crystal; symmetry; functional; remark; result
tetragonal TiAg5Hg; P4/mmm, tetragonal; r2SCAN; -; "unit cell volume 137.9 Å³; number of formula units Z 1; volume per atom 19.70 Å³"
goethite (FeO(OH)); Pnma; r2SCAN+U; -; "unit cell volume 139.5 Å³; number of formula units Z 4; volume per atom 8.720 Å³"
tetragonal LiAuSb; P4222, tetragonal; PBEsol; -; "cell volume 263.6 Å³; number of formula units Z 4; volume per atom 21.97 Å³"
tetragonal SrMg16Zn15Te32; P-42m, tetragonal; HSEsol; -; cell volume V (64 atoms) 1993 Å³
hexagonal Zr3W3Ge2Si; P-62m, hexagonal; r2SCAN; -; "conventional cell volume 154.2 Å³; number of atoms in the cell 9"
tetragonal MoPt5Cu4; P4/mmm, tetragonal; EAM (force field); -; "unit cell volume 134.1 Å³; number of formula units Z 1"
hexagonal Sc2Mn3Fe; P63/mmc, hexagonal; r2SCAN; doubtful; "volume of the unit cell 169.2 Å³; number of formula units Z 2; volume per atom 14.10 Å³"
rhombohedral K2TlAsCl6; R3, rhombohedral; PBEsol; -; "cell volume (hexagonal axes, Z = 3) 918.1 Å³; volume per atom 30.60 Å³"